r2SCAN+rVV10 predicts that SnI4 [P21/c] has a cell volume (20 atoms) of 900.6 Å³.
r2SCAN+rVV10 predicts that FePd2Pt2 [Cm] has a cell volume of 145.0 Å³ and a number of formula units Z of 2.
PET-OMat-S (machine-learned potential) gives Cd2AsCl [R3m] a cell volume (hexagonal axes) of 375.1 Å³ and a number of formula units Z of 3.
GGA-PBEsol predicts that KBe2BO3F2 [R32] has a cell volume (hexagonal axes, 27 atoms) of 319.9 Å³.
GGA-PBEsol gives Ge$_2$Si$_6$VW$_3$ [C2/m] a cell volume (24 atoms) of 325.5 Å³.
MACE-MPA-0 (machine-learned potential) predicts that Ga$_4$STe$_5$ [C2/m] has a cell volume of 526.1 Å³ and a number of formula units Z of 2.
r²SCAN gives TaZnAl [Cmcm] a cell volume (24 atoms) of 358.1 Å³.
r2SCAN+D3(BJ)-ATM predicts that Ca$_2$NaO$_5$Ta [Immm] has a cell volume of 250.3 Å³ and a number of atoms in the cell of 18.